| formula | symmetry | measured | theory | least direct gap within one spin by G0W0 from HSE06 [eV] | splitting of the conduction edge between the spins by G0W0 from HSE06 [eV] | band gap by G0W0 from HSE06 [eV] | splitting of the valence edge between the spins by G0W0 from HSE06 [eV] |
|---|---|---|---|---|---|---|---|
| spinel Fe2O4Zn | Fd-3m, no. 227 | optical gap = 1.91 eV | G0W0@HSE06 | 3.73 | 0.00 | 3.71 | 0.00 |